DFT results

DFT (r2SCAN) gives barium hafnium sulfide (No. 62) a static dielectric constant of 21.2.